Simulation summary

According to r2SCAN meta-GGA, BaSb(PO4)2 [P-3] has a mean Bader basin volume (Ba) of 24.6 Å³, a mean Bader basin volume (Sb) of 12.0 Å³, a mean Bader basin volume (P) of 2.9 Å³ and a mean Bader basin volume (O) of 15.8 Å³.
According to r2SCAN meta-GGA, Na2PbGeTeSe3 [Cm] has a hole mass (harmonic mean over directions) of 0.728 m_e, a highest zone-centre vibration of the computed cell of 273.8 cm⁻¹ and an energy of mixing from Na2PbGeSe4 and Na2PbGeTe4 in the Cm structure of -0.184 meV/atom.
At the optB86b-vdW level, iron thiochromite (FeCr2S4) [Fd-3m] (remark: not the ground state) shows a calculated band gap of 0.00 eV.
At the r2SCAN meta-GGA level, C replacing O next to the F interstitial in low quartz (silicon dioxide) (remark: C_O–F_i(+3) can rearrange into a lower defect; C_O–F_i(+3) may not be converged; C_O–F_i can rearrange into a lower defect; the host may rearrange around C_O–F_i(+3); F_i(+1) can rearrange into a lower defect; F_i can rearrange into a lower defect) shows a binding energy (positive if they attract) (C_O(+2) + F_i(+1) → C_O–F_i(+3)) of 4.30 eV.
At the r²SCAN+D3(BJ) level, C20H16Br4FeS8Se8 [P-1] (ε_biax = -1.6% in the (010) plane) shows a density of states within about 0.4 eV of the Fermi level of 0.109 states/eV per atom, a spin polarisation near the Fermi level of -37.73 %, a largest spin moment on one atom of 3.798 μB, an energy relative to the unstrained cell of 0.592 meV/atom and a mean in-plane stress, positive in tension of -0.370 GPa.
At the PET-OMat-S (machine-learned potential) level, Cd2Si2As3N [C2] shows a shear modulus (Hill average) of 32.82 GPa, a Young's modulus (Hill average) of 85.08 GPa, a highest zone-centre vibration of the computed cell of 793.4 cm⁻¹, an energy of mixing from CdSiAs2 and CdSiN2 in the I-42d structure of 90.15 meV/atom, a Poisson's ratio (Hill average) of 0.296 and a longitudinal speed of sound in a polycrystal of 4.694 km/s.
At the r2SCAN meta-GGA level, costibite cobalt sulfoantimonide [Pmn21] shows an interband ε2 (0.5 eV) of 0.00, an interband ε2 (0.75 eV) of 0.47, an interband ε2 (1 eV) of 2.0, an interband ε2 (1.25 eV) of 6.3, an interband ε2 (1.5 eV) of 13 and an interband ε2 (2 eV) of 20.
According to r²SCAN shifted to the HSE06 gap, the potassium barium protactinium oxide KBa2PaO5 [Immm] has an onset of direct absorption at 1 per μm of 5.07 eV, a calculated onset above band gap of 0.73 eV, an onset of direct absorption at 10 per μm of 5.75 eV, a direct absorption at 589 nm of 0.00 per μm and an efficiency of an ideal solar cell 0.5 μm thick by direct absorption of 0.0 %.
According to Boltzmann equation in the hybrid HSE06, hexagonal perovskite Ba5Nb4O15 (temperature: 300) has a mean lattice thermal conductivity at 300 K by the Boltzmann equation in HSE06 of 2.09 W/(m K), a lattice thermal conductivity in its worst direction at 300 K by the Boltzmann equation in HSE06 of 1.58 W/(m K), a ratio of the best direction's lattice thermal conductivity to the worst's at 300 K by the Boltzmann equation in HSE06 of 1.49, a mean width of the phonons, as a share of their frequency, at 300 K by the Boltzmann equation in HSE06 of 3.29 % and a share of the lattice thermal conductivity that is tunnelling between modes at 300 K by the Boltzmann equation in HSE06 of 25.84 %.
According to r2SCAN meta-GGA, CoSF [P2/m] (at 600 K) has a lattice thermal conductivity within one 100 nm grain (a) of 2.8 W/(m K), a lattice thermal conductivity within one 100 nm grain (b) of 5.2 W/(m K) and a lattice thermal conductivity within one 100 nm grain (c) of 1.9 W/(m K).
At the r2SCAN meta-GGA level, NaPdIO6 [P312] shows an energy above hull of 0.0 meV/atom, a cohesive energy of 3.31 eV/atom, a density of 5.01 g/cm³ and a formation energy with spin-orbit coupling of -0.697 eV/atom.
According to r²SCAN with spin–orbit coupling, trichloromethane (CHCl3) [Pnma] has a r2SCAN gap with the coupling of 5.02 eV.